Simulation summary

Formula; Space group; Method; Result
Pt3HfS8; No. 164; rVV10; "volume of the conventional unit cell 240.9 Å³; number of formula units Z 1; volume per atom 20.07 Å³"
ZrCl2; Fm-3m; PET-OMat-S (machine-learned potential); "volume of the conventional unit cell 264.7 Å³; number of formula units Z 4; volume per atom 22.06 Å³"
PdReP2; No. 58; r2SCAN+rVV10; "volume of the conventional unit cell 248.0 Å³; number of atoms in the cell 16"
CoIrZrMg; No. 216; MACE-MPA-0 (machine-learned potential); "volume of the conventional unit cell 255.6 Å³; number of atoms in the cell 16"
Ni2HfSb; No. 194; MACE-MPA-0 (machine-learned potential); volume of the conventional unit cell (8 atoms) 127.1 Å³
ReLiO3; No. 204; DFT-r2SCAN; "volume of the conventional unit cell 410.0 Å³; number of atoms in the cell 40"
MnLiO2; No. 13; DFT-PBE; volume of the conventional unit cell (Z = 2) 75.27 Å³
Sc2Ti2BiSb; Cmcm; DFT-PBEsol; "volume of the conventional unit cell 500.1 Å³; number of atoms in the cell 24"
MnFeCo6; Amm2; DFT-r2SCAN; "volume of the conventional unit cell 181.8 Å³; number of atoms in the cell 16"
Mn2CoAs3; R-3m; DFT-r2SCAN; volume of the conventional unit cell (hexagonal axes, 18 atoms) 293.4 Å³
BeRe2Si3; No. 109; DFT-r2SCAN; volume of the conventional unit cell (24 atoms) 294.5 Å³
O; No. 92; MACE-MPA-0+D3(BJ) (machine-learned potential); volume of the conventional unit cell (8 atoms) 182.6 Å³
Rb3As2; C2/c; DFT-PBEsol; "volume of the conventional unit cell 712.4 Å³; number of atoms in the cell 20; volume per atom 35.62 Å³"
Sc3InO6; No. 146; MACE-MPA-0 (machine-learned potential); volume of the conventional unit cell (hexagonal axes, 30 atoms) 369.3 Å³
O3-NaScO2; R-3m; DFT-HSE06; "volume of the conventional unit cell (hexagonal axes, Z = 3) 140.2 Å³; volume per atom 11.68 Å³"
Cs2Sb; No. 62; DFT-r2SCAN; "volume of the conventional unit cell 1189 Å³; number of atoms in the cell 24"
Sr2LuNbO6; P21/c; DFT-r2SCAN; volume of the conventional unit cell (20 atoms) 275.4 Å³
Al3Ga2As4Sb; No. 160; PBE+D3(BJ); "volume of the conventional unit cell (hexagonal axes) 724.9 Å³; number of formula units Z 3"
CSi9; No. 160; DFT-PBEsol; "volume of the conventional unit cell (hexagonal axes, 30 atoms) 542.0 Å³; volume per atom 18.07 Å³"
Zr3Ge2SiN8; No. 160; SevenNet-0 (machine-learned potential); "volume of the conventional unit cell (hexagonal axes) 494.4 Å³; number of atoms in the cell 42"
HfZn3S5; No. 51; r2SCAN+rVV10; volume of the conventional unit cell (Z = 2) 359.5 Å³
MnBrCl; No. 31; DFT-HSE06; volume of the conventional unit cell (6 atoms) 149.2 Å³
2H-AlCuO2; No. 194; DFT-PBEsol; "volume of the conventional unit cell 79.36 Å³; number of atoms in the cell 8"
CuBiP2Se6; No. 163; r2SCAN+rVV10; "volume of the conventional unit cell (Z = 2) 492.8 Å³; volume per atom 24.64 Å³"
InB2As3; P-6m2; PBE+D3(BJ); volume of the conventional unit cell (12 atoms) 219.5 Å³
HgF3; No. 65; DFT-r2SCAN; volume of the conventional unit cell (8 atoms) 133.5 Å³
IrFe3N; No. 221; DFT-PBE; volume of the conventional unit cell (Z = 1) 55.75 Å³
NbTi4CN4; No. 160; GFN1-xTB (tight binding); "volume of the conventional unit cell (hexagonal axes) 261.5 Å³; number of formula units Z 3; volume per atom 8.715 Å³"
Cu8Cr; No. 139; MACE-MPA-0 (machine-learned potential); volume of the conventional unit cell (Z = 2) 222.9 Å³
Ca3PBi; No. 187; AM05; "volume of the conventional unit cell 179.4 Å³; number of formula units Z 1"
Bi2LiNa5; No. 25; r2SCAN+rVV10; "volume of the conventional unit cell (8 atoms) 213.3 Å³; volume per atom 26.66 Å³"
BeFe4V2Si; No. 166; DFT-r2SCAN; "volume of the conventional unit cell (hexagonal axes) 249.8 Å³; number of atoms in the cell 24"